Formula; Symmetry; Method; Result
D022 TiAl3; I4/mmm; r2SCAN+rVV10; "cell volume (Z = 2) 124.5 Å³; volume per atom 15.57 Å³"
SnCd3STe3; Pm; N12; "unit-cell volume 219.5 Å³; number of atoms in the cell 8; volume per atom 27.43 Å³"